Computed values

formula & space group & method & result \\
\hline
Ba$_2$CuGa & #160 & r2SCAN+rVV10 & cohesive energy 3.14 eV/atom; density 4.47 g/cm³ \\
Sr2Ca & Cm & r²SCAN & cohesive energy 1.86 eV/atom; density 2.28 g/cm³ \\
Ba$_3$Pt & #65 & r2SCAN+rVV10 & cohesive energy 3.68 eV/atom; density 5.03 g/cm³ \\
Ba$_2$Ca$_4$Sr$_5$ & #12 & r²SCAN & cohesive energy 1.91 eV/atom; density 2.51 g/cm³ \\
BaSr2Mg & P4mm & r²SCAN & cohesive energy 1.85 eV/atom; density 2.83 g/cm³ \\
Ce$_2$NiPuS$_5$ & #36 & r²SCAN & cohesive energy 5.36 eV/atom; density 6.37 g/cm³; formation energy with spin-orbit coupling -1.957 eV/atom \\
Ba$_2$P & #164 & r2SCAN+rVV10 & cohesive energy 3.69 eV/atom; density 3.37 g/cm³ \\
ScMnGa4 & Pmma & r²SCAN & cohesive energy 3.49 eV/atom; density 6.46 g/cm³ \\
CsKEu2I6 & Amm2 & r2SCAN+rVV10 & cohesive energy 3.30 eV/atom; density 4.34 g/cm³; formation energy with spin-orbit coupling -1.761 eV/atom \\
C$_4$F$_6$ & #166 & AFQMC & cohesive energy 4.644 eV/atom \\
P$_3$Sr$_5$ & #12 & r2SCAN+rVV10 & cohesive energy 3.67 eV/atom; density 3.61 g/cm³ \\
BaCa$_{14}$Mg & #38 & r²SCAN & cohesive energy 2.04 eV/atom; density 1.75 g/cm³ \\
Rb2BaNpSe4 & P2/m & r2SCAN+rVV10 & cohesive energy 4.22 eV/atom; density 5.22 g/cm³; formation energy with spin-orbit coupling -1.777 eV/atom \\
AsP$_5$Y$_7$ & #63 & r²SCAN & cohesive energy 5.46 eV/atom; density 4.55 g/cm³ \\
Li$_4$Pu$_3$S$_8$ & #166 & r²SCAN & cohesive energy 4.29 eV/atom; density 4.89 g/cm³ \\
FeGaMn$_2$ & #44 & r²SCAN & cohesive energy 3.61 eV/atom; density 7.51 g/cm³ \\
Mn3As & I4mm & r²SCAN & cohesive energy 3.27 eV/atom; density 7.00 g/cm³ \\